First-principles data

formula & space group & case & functional & result \\
\hline
sodium thulium silver telluride (NaTm₂AgTe₄) & C2/m, #12 & - & HSEsol & E_f -1.25 eV per atom \\
intermetallic Mn₃Ru & Fm-3m, #225 & - & DFT-r2SCAN & bulk modulus K 130 GPa \\
indium gallium aluminum phosphide (In₂Ga₂AlP₅) & Cm, #8 & (010)-oriented surface, 7.9 Å thick film & HSE06@PBE & E_vac − E_VBM 5.85 eV \\
CaSnF6 & Fm-3m & - & DFT-r2SCAN & net spin moment 0.00 μ_B/atom \\
AlBaGeH & P3m1, #156 & at 2 GPa & DFT-PBEsol & lowest zone-center optical phonon frequency (negative if imaginary) 115.8 cm⁻¹ \\
rocksalt FeO & - & - & DFT-PBEsol & net spin moment 1.97 μ_B/atom \\
silver mercury bromide (Ag₂HgBr₄) & I-4, #82 & - & DFT-r2SCAN & average volume per atom 31.8 Å^3/atom \\
gadolinium oxide (Gd₂O₃) & R-3c, #167 & (0001)-oriented surface, 5.0 Å thick film & DFT-PBEsol & net spin moment 2.80 μ_B/atom \\